Crystal, Space group, Functional, Volume scaling exponent of the magnetic moment, Modulus of hydrostatic compression [GPa]
Sr₉In₃N₂, P3̄m1, r2SCAN, 0.09, 29.3
NiPt, C2/m, r2SCAN, 0.77, 224
MgTiZn4, Pmmm, r2SCAN, 1.62, 86.8
Ba₂Sr₂In₃, R3̄m, r2SCAN, 0.85, 19.7